| Formula | Functional | Barrier height for electrons going from Mo0.5W0.5Se2 to PtSSe [eV] |
|---|---|---|
| PtSSe on Mo0.5W0.5Se2 | r2SCAN+rVV10 with HSE06 band edges | -0.186 |